formula; symmetry; system; theory; result
barium platinum arsenide BaPt₄As₆; C2/c; -; r2SCAN meta-GGA; formation energy -0.8 eV/atom
intermetallic MgPd₅Zn₆; Immm; -; r2SCAN meta-GGA; "4d-projected electron count per Pd site in the occupied bands 9.6; occupied Pd 4d band center relative to the Fermi level -3.34 eV; 3d-projected electron count per Zn site in the occupied bands 10; occupied Zn 3d band center relative to the Fermi level -7.56 eV"
intermetallic Cu₄AuZn; P2₁/m; -; r2SCAN meta-GGA; "minimum Cu–Zn interatomic distance 2.51 Å; closest Cu–Cu contact distance 2.53 Å; minimum Cu–Au interatomic distance 2.63 Å"
W₃VCN; Imm2; (010)-plane biaxial strain: +1.5%; r2SCAN meta-GGA; mean atomic volume 12 Å³ per atom
thallium gallium aluminum phosphide TlGa₄AlP₆; P3m1; -; DFT (PBEsol); lowest zone-center optical phonon frequency (negative if imaginary) 32.95 1/cm
rubidium silver thorium sulfide Rb₂Ag₂ThS₄; C2/m; -; r²SCAN+rVV10; "E_hull 0.0 meV/atom; energy of cohesion 4.34 eV/atom; D_calc 5.31 g/cm³; formation energy with SOC -1.378 eV/atom"
Sr4Bi2Se; I4/mmm; -; DFT (PBEsol); bulk modulus B 32 GPa
intermetallic Zr₂MoPt; P4/mmm; -; r2SCAN meta-GGA; formation energy -0.6 eV/atom
calcium platinum antimonide Ca₃PtSb₂; Pnma; -; r²SCAN+rVV10; calculated band-gap energy 0.1 eV
Co3Sn5Ge; C2/m; -; r2SCAN meta-GGA; "elastic tensor component C11 187 GPa; elastic tensor component C12 21.0 GPa; elastic tensor component C13 58.5 GPa; elastic tensor component C22 226 GPa; elastic tensor component C23 34.2 GPa; elastic tensor component C33 148 GPa"
Li2BaSb2; I4/mmm; -; r²SCAN+rVV10 shifted to the HSE06 gap; "calculated offset of the absorption onset above the band gap 0.61 eV; coefficient of direct absorption for 589 nm light 31 per μm; photovoltaic efficiency limit of a 0.5 μm film from direct optical transitions 2.4 %"
FeRu2Ir; Pnma; -; r2SCAN meta-GGA; "Fermi-level DOS including spin-orbit effects 0.88 per eV per atom; atomization energy per atom with SOC 5.79 eV/atom"
Ba2La2CoTe2O12; R-3; (01-15) surface, ending in LaO2 over Ba, from the bulk band edges; HSE06 hybrid DFT; surface electron affinity χ 1.4 eV
hafnium vanadium silicide Hf₂V₃Si₄; P2₁/c; -; r2SCAN meta-GGA; electronic density of states at the Fermi level N(EF) 0.46 per eV per atom
Cu₂HgSiTe₂S₂; C2; -; r²SCAN shifted to the HSE06 gap; "calculated offset of the absorption onset above the band gap 0.10 eV; E_onset (direct absorption, α = 10/μm) 2.08 eV; coefficient of direct absorption for 589 nm light 11 per μm; photovoltaic efficiency limit of a 0.5 μm film from direct optical transitions 28.7 %"
Y8NTe4Se3; R-3m; -; r²SCAN+rVV10; "σ_abs/V for a small spherical nanoparticle in water at λ = 400–700 nm 23 μm²/μm³; σ_abs/V for a small spherical nanoparticle in water at λ = 700–1350 nm 8.6 μm²/μm³"